Calculated properties

formula  space group  functional  bulk modulus [GPa]
PtRhRuMo  Pmmm  r2SCAN  305